DFT results

| Compound | Symmetry | Functional | Remark | Result |
|---|---|---|---|---|
| SrAuGe3 | I4mm | optB88-vdW | - | conventional cell volume 228.2 Å³; number of formula units Z 2; volume per atom 22.82 Å³ |
| CdZn₅S₄Se₂ | P3m1 | MS0 | doubtful: the cell isn't fully relaxed | volume of the unit cell 259.8 Å³; number of formula units Z 1; volume per atom 21.65 Å³ |
| Ni₉O₁₀ | Pmmm | r2SCAN+U | - | cell volume (19 atoms) 178.4 Å³ |
| anti-CdCl2-type Cs₂O | R3̄m | r2SCAN+rVV10 | - | cell volume (hexagonal axes) 287.1 Å³; number of formula units Z 3; volume per atom 31.90 Å³ |
| Sr₂As₂S₅ | Pca2₁ | r²SCAN | - | conventional cell volume (Z = 8) 1786 Å³ |
| Sc2TiAl | Cmcm | r²SCAN | - | unit cell volume (Z = 36) 2884 Å³; volume per atom 20.03 Å³ |
| Sc₂WO₆ | Pbcn | r²SCAN | - | unit-cell volume (Z = 4) 415.1 Å³; volume per atom 11.53 Å³ |
| Ba2ZnAu | P3m1 | WC | - | conventional cell volume 145.0 Å³; number of atoms in the cell 4 |
| Al₅AsSb₄ | Imm2 | PET-OMAD-S+D3(BJ) (machine-learned potential) | - | cell volume 537.8 Å³; number of atoms in the cell 20; volume per atom 26.89 Å³ |
| Ti₂NbSi₂ | P4/mbm | r2SCAN+SOC | - | cell volume (10 atoms) 153.4 Å³ |
| InB₃Sb₄ | P4̄m2 | MACE-MPA-0 (machine-learned potential) | doubtful: it relaxed to a cell whose proportions differ from the given one's by over 8% | unit cell volume 175.1 Å³; number of formula units Z 1 |
| NiNb₂N₂ | I4/mmm | r²SCAN | - | unit cell volume 109.1 Å³; number of formula units Z 2; volume per atom 10.91 Å³ |